Simulation summary

DFT-r2SCAN predicts that La4Zn3Al (R-3m, no. 166) has a real relative permittivity (n² − k²) at 633 nm of -3.7 and an imaginary permittivity ε″ at 633 nm of 22. DFT-r2SCAN predicts that V11Ru (Immm, no. 71) has a real relative permittivity (n² − k²) at 633 nm of 2.4 and an imaginary permittivity ε″ at 633 nm of 27. DFT-r2SCAN predicts that PtAsO4 (I41md) has a real relative permittivity (n² − k²) at 633 nm of 4.7 and an imaginary permittivity ε″ at 633 nm of 7.1. DFT-r2SCAN predicts that Mg2Pd6BAs (P-1, no. 2) has a real relative permittivity (n² − k²) at 633 nm of -2.8 and an imaginary permittivity ε″ at 633 nm of 19. r2SCAN+rVV10 gives Y4CTe3 (Cmmm) a real relative permittivity (n² − k²) at 633 nm of 6.6 and an imaginary permittivity ε″ at 633 nm of 7.6. DFT-r2SCAN gives CuAu6Sn (C2/m, no. 12) a real relative permittivity (n² − k²) at 633 nm of -16 and an imaginary permittivity ε″ at 633 nm of 12. DFT-r2SCAN gives Mg2ZnGa (P4/mmm) a real relative permittivity (n² − k²) at 633 nm of -25 and an imaginary permittivity ε″ at 633 nm of 6.5. DFT-r2SCAN predicts that V3W4Mo4 (C2/m) has a real relative permittivity (n² − k²) at 633 nm of -1.1 and an imaginary permittivity ε″ at 633 nm of 26. DFT-r2SCAN predicts that Ti9C2O4 (P-3c1, no. 165) has a real relative permittivity (n² − k²) at 633 nm of 1.1 and an imaginary permittivity ε″ at 633 nm of 18. DFT-r2SCAN predicts that Ag3Ga2Sn2 (P-1, no. 2) has a real relative permittivity (n² − k²) at 633 nm of -24 and an imaginary permittivity ε″ at 633 nm of 18. DFT-r2SCAN gives YTiIr (P4/nmm) a real relative permittivity (n² − k²) at 633 nm of -2.4 and an imaginary permittivity ε″ at 633 nm of 16. DFT-r2SCAN gives HfPt4Zn2In (P4/mmm, no. 123) a real relative permittivity (n² − k²) at 633 nm of 3.2 and an imaginary permittivity ε″ at 633 nm of 17. DFT-r2SCAN predicts that TaNiSi (Pnma) has a real relative permittivity (n² − k²) at 633 nm of 7.7 and an imaginary permittivity ε″ at 633 nm of 21. DFT-r2SCAN predicts that Ca4HfTa3N8 (R-3m, no. 166) has a real relative permittivity (n² − k²) at 633 nm of 3.4 and an imaginary permittivity ε″ at 633 nm of 3.1. DFT-r2SCAN predicts that RuAl5 (P-62m) has a real relative permittivity (n² − k²) at 633 nm of 21 and an imaginary permittivity ε″ at 633 nm of 40. DFT-r2SCAN gives ScRuRhGa (F-43m) a real relative permittivity (n² − k²) at 633 nm of 2.1 and an imaginary permittivity ε″ at 633 nm of 18. DFT-r2SCAN gives PrAsSe (P4/nmm, no. 129) a real relative permittivity (n² − k²) at 633 nm of -0.03 and an imaginary permittivity ε″ at 633 nm of 3.8. DFT-r2SCAN predicts that Pt12ZnIn3 (P4/mmm, no. 123) has a real relative permittivity (n² − k²) at 633 nm of 3.4 and an imaginary permittivity ε″ at 633 nm of 42. r2SCAN+rVV10 gives ZrTeS (R3m) a real relative permittivity (n² − k²) at 633 nm of 1.3 and an imaginary permittivity ε″ at 633 nm of 9.5. DFT-r2SCAN gives TaPd12Ga3 (P4/mmm, no. 123) a real relative permittivity (n² − k²) at 633 nm of -0.71 and an imaginary permittivity ε″ at 633 nm of 41. DFT-r2SCAN gives Ir5Ga3 (Cmmm, no. 65) a real relative permittivity (n² − k²) at 633 nm of -0.64 and an imaginary permittivity ε″ at 633 nm of 21. DFT-r2SCAN predicts that V2MnB2 (Immm) has a real relative permittivity (n² − k²) at 633 nm of -1.3 and an imaginary permittivity ε″ at 633 nm of 22. DFT-r2SCAN gives IrPt2Cu (Cmmm, no. 65) a real relative permittivity (n² − k²) at 633 nm of -19 and an imaginary permittivity ε″ at 633 nm of 22. DFT-r2SCAN predicts that Mg2RhGa (P63/mmc, no. 194) has a real relative permittivity (n² − k²) at 633 nm of -1.1 and an imaginary permittivity ε″ at 633 nm of 12.